| formula | symmetry | theory | remark | result |
|---|---|---|---|---|
| hcp zinc metal | P63/mmc | PBEsol | doubtful | unit-cell volume (2 atoms) 28.33 Å³; volume per atom 14.16 Å³ |
| monoclinic K3CrMo2O6 | C2/m | PET-OMat-S (machine-learned potential) | not the ground state; doubtful: it relaxed to a cell whose proportions differ from the given one's by over 8% | unit-cell volume 334.7 Å³; number of atoms in the cell 24 |
| monoclinic CoRuP2 | P21/m | r2SCAN | - | volume of the unit cell 100.2 Å³; number of atoms in the cell 8 |
| nevskite (bismuth monoselenide) | P-3m1 | PBE | - | conventional cell volume (Z = 6) 385.0 Å³ |
| tetragonal Ca2PdF6 | P42/mnm | r2SCAN | - | volume of the unit cell 274.9 Å³; number of atoms in the cell 18 |
| orthorhombic anhydrous lithium hydroxide | Ama2 | N12 | - | cell volume (Z = 4) 90.94 Å³; volume per atom 7.578 Å³ |
| trigonal Bi2Ge2Te5 | - | r²SCAN+rVV10 | - | unit cell volume 282.1 Å³; number of formula units Z 1; volume per atom 31.34 Å³ |
| h-BN-type magnesium monoxide | - | PBEsol+D3 | - | unit cell volume 43.78 Å³; number of formula units Z 2; volume per atom 10.94 Å³ |
| cubic germanium(II) sulfide | P213 | PET-MAD-S 1.6 (machine-learned potential) | - | volume of the unit cell 185.0 Å³; number of formula units Z 4 |
| orthorhombic InGa2AlAs4 | Pmm2 | PBEsol | - | unit cell volume 192.0 Å³; number of formula units Z 1 |
| monoclinic Rb3NiO2(O2) | C2/m | r²SCAN+U | - | cell volume V (Z = 4) 650.6 Å³ |
| B2 rhodium aluminide | - | r2SCAN | - | unit cell volume (2 atoms) 26.40 Å³ |